We ran r²SCAN+rVV10 on Ac1 Mg3 P3 in R-3, No. 148 and found that its E_hull is 39 meV/atom, its E_coh is 3.89 eV per atom, its volumetric mass density is 3.74 g cm⁻³ and its SOC-corrected formation energy is -1.039 eV per atom.
When Cl5 Cr1 Tl2 in P4/mmm, No. 123 is calculated with DFT-HSE06, the theoretical Eg is 2.60 eV.
When Ca1 Ga1 Si1 in P6₃/mmc, No. 194 is calculated with DFT-r2SCAN, the reflectance at 450 nm is 45 %, the reflectance at 550 nm is 44 %, the reflectance at 633 nm is 36 % and the reflectance at 650 nm is 35 %.
We ran DFT-r2SCAN on Au1 Ga1 Sc1 Zn1 in F-43m, No. 216 and found that its average Bader charge of Sc is 1.53 e, its average Bader charge of Au is -1.31 e, its average Bader charge of Zn is 0.22 e and its average Bader charge of Ga is -0.44 e.
When Al1 Ga3 La2 Ni4 in P-4m2, No. 115 is calculated with DFT-r2SCAN, the average Bader charge of La is 1.50 e, the average Bader charge of Ni is -0.91 e, the average Bader charge of Ga is -0.18 e and the average Bader charge of Al is 1.17 e.
When La5Al2Te2 in Cmce is calculated with r²SCAN+rVV10, the density of states at the Fermi level with spin-orbit coupling is 0.67 per eV per atom.
We ran r²SCAN with HSE06 band edges on the P_{S} defect in Ag3 As1 S4 in Pmn2₁, No. 31 (site 4b at 0.23 0.66 0.58) (remark: further charges may be stable) and found that its PL band width W(300 K) for hole capture by the -1 state is 0.25 eV.
When Sr3Fe2(SeO3)6 in R-3c (at 300 K) is calculated with r²SCAN+U, the percentage ratio of third-order to harmonic forces under classical thermal sampling is 16, the % of heat-carrying phonon scattering from 4ph processes is 7 and the coherence contribution to lattice thermal conductivity in percent is 15.
When B3 La1 O10 Sr4 in Cm, No. 8 is calculated with DFT-HSE06, the high-frequency dielectric constant ε∞ is 2.88, the refractive index n is 1.70, the double refraction is 0.031, the sub-gap reflectivity R is 0.067 and the αe is 24.2 Å³ per formula unit.
We ran a test of r²SCAN+rVV10's magnetic order (no splitting calculated) on Cu₂C₃N₆H₆Br₂ in P2₁/m, No. 11 (remark: not an altermagnet) and found that its HSE06-calculated average altermagnetic (AM) splitting of opposite-spin bands is 0.000 eV.
When Mo4S3SeTe4 in P3m1 (-0.8% biaxial strain in the (0001) plane) is calculated with r²SCAN+rVV10, the cell parameter a is 3.335 Å, the unit-cell parameter c is 26.92 Å, the volumetric mass density is 6.850 g cm⁻³, the avg. NN distance rNN is 2.574 Å, the d_min(S–first shell) is 2.437 Å and the maximum distance from S to its first-shell neighbors is 2.444 Å.
We ran DFT-r2SCAN on Al4 As4 Cd1 Se1 in R3m, No. 160 and found that its K/G is 1.91, its compressional wave velocity is 5.36 km/s, its S-wave velocity VS is 2.97 km/s, its mean sound velocity vm is 3.31 km/s, its ΘD is 342 K and its theoretical minimum κL is 0.76 W/mK.